Within r²SCAN, ZnGa14Sn (space group P4/mmm) is found to have a volume of 18 Å³/atom.
strontium orthoborate (space group R-3c) was studied in r²SCAN, where its electron Frohlich coupling equals 2.75, its electron polaron binding equals 148 meV, its electron polaron mass equals 0.86 m_e, its hole Frohlich coupling equals 7.18 and its mean longitudinal polar phonon equals 51 meV.
As1 Pd1 Se4 (space group P2/m) was studied in r2SCAN+rVV10, where its field gradient Vzz (As) equals 3.32 ×10²¹ V/m², its field gradient's asymmetry (As) equals 0.88, its quadrupole coupling size (As) equals 25.0 MHz and its highest NQR line (As) equals 14.0 MHz.
Within r²SCAN, intermetallic Sr2AgGa (space group Amm2) is found to have an elastic constant (C11) of 55.3 GPa, an elastic constant (C12) of 25.9 GPa, an elastic constant (C13) of 21.5 GPa, an elastic constant (C22) of 33.7 GPa, an elastic constant (C23) of 25.0 GPa and an elastic constant (C33) of 41.1 GPa.
Within r²SCAN, the actinium niobium oxide AcNbO4 (space group I41/a) (remark: without LO-TO splitting) is found to have a top optical phonon of 814 cm-1.
the MgS/MgSe interface on a (001) MgS0.75Se0.0625Te0.1875 substrate was studied in HSE06 + spin-orbit coupling, where its electron barrier from the first layer into the second equals -0.141 eV, its hole barrier from the first layer into the second equals -0.659 eV, its calculated first layer's gap equals 4.34 eV and its calculated second layer's gap equals 3.54 eV.
HgPuSnCl6 (space group P312) was studied in r2SCAN+rVV10, where its electron density of states mass equals 3.3 m_e, its effective density of conduction states at 300 K equals 1.5e+20 per cm³, its distance to the next conduction band of its spin equals 0.66 eV, its hole mass equals 2.3 m_e, its hole density of states mass equals 2.5 m_e and its effective density of valence states at 300 K equals 9.8e+19 per cm³.
intermetallic Sr3AgIn3 (space group C2/m) was studied in r²SCAN, where its electrons per atom (filled shells, Ag 4d) equals 9.8, its band centre from the Fermi level (filled shells, Ag 4d) equals -5.02 eV, its electrons per atom (filled shells, In 5s) equals 1.5, its band centre from the Fermi level (filled shells, In 5s) equals -5.16 eV, its electrons per atom (filled shells, In 5p) equals 2.8 and its band centre from the Fermi level (filled shells, In 5p) equals -1.47 eV.
C10H8N2 (space group P21/c) (at 1.5 GPa) was studied in r2SCAN+rVV10, where its mean electron mass equals 3.36 m_e.
Within rev-vdW-DF2, Cd1 Na2 Se4 Si1 (space group I-4) is found to have a mean electron mass of 0.21 m_e.
PaNiAs (space group P-6m2) was studied in r²SCAN, where its volume equals 18 Å³/atom.
Within LDA, C2 Ge2 Pb1 Sn1 (space group Pmm2) (superlattice period 2 + 2) (remark: doubtful: it includes the strain energy of another functional's geometry) is found to have an energy of formation of 0.9 eV/atom.
Within r2SCAN with HSE06 band edges, a substitutional tantalum impurity at the gallium site in zinc blende gallium monoarsenide (under the most favorable growth conditions for the defect) is found to have a formation energy with Fermi level in mid gap of 2.63 eV.
Within evGW0@r2SCAN, RbLiCd3O4 (space group Cm) (+1% uniaxial strain along [010]) is found to have a calculated band gap of 2.0 eV.
Within r²SCAN, barium metatantalate (space group C2/m) (remark: without LO-TO splitting) is found to have a top optical phonon of 850 cm-1.
Within rev-vdW-DF2, rhombohedral boron nitride (-2% uniaxial deformation along [11-20]) is found to have a lowest optical phonon at the zone centre (negative if imaginary) of 735.6 cm⁻¹.